Simulation summary

r2SCAN+rVV10 gives NbPdTe2 in P21/c an average net Bader charge per Pd atom of -0.51 e, an average net Bader charge per Nb atom of 1.21 e and an average net Bader charge per Te atom of -0.35 e. r2SCAN+rVV10 gives La3AuN in Ima2, orthorhombic an average net Bader charge per La atom of 1.35 e, an average net Bader charge per Au atom of -2.23 e and an average net Bader charge per N atom of -1.83 e. r2SCAN gives SrMn2S4 in Fdd2 an average net Bader charge per Sr atom of 1.56 e, an average net Bader charge per Mn atom of 1.30 e and an average net Bader charge per S atom of -1.04 e. r2SCAN+rVV10 gives CsLiAc2Se4 in Cmcm, orthorhombic an average net Bader charge per Cs atom of 0.79 e, an average net Bader charge per Li atom of 0.88 e, an average net Bader charge per Ac atom of 2.00 e and an average net Bader charge per Se atom of -1.42 e. r2SCAN gives La3RuIn in P-1, triclinic an average net Bader charge per La atom of 0.94 e, an average net Bader charge per Ru atom of -1.48 e and an average net Bader charge per In atom of -1.33 e. r2SCAN+U predicts that FeP2O7 in C2/m, monoclinic has an average net Bader charge per Fe atom of 2.07 e, an average net Bader charge per P atom of 3.89 e and an average net Bader charge per O atom of -1.41 e. r2SCAN gives YMgSn2 in I-42m, tetragonal an average net Bader charge per Y atom of 1.54 e, an average net Bader charge per Mg atom of 1.47 e and an average net Bader charge per Sn atom of -1.51 e. r2SCAN predicts that Ca2Cu2Ga in C2/c has an average net Bader charge per Ca atom of 1.32 e, an average net Bader charge per Cu atom of -0.86 e and an average net Bader charge per Ga atom of -0.92 e.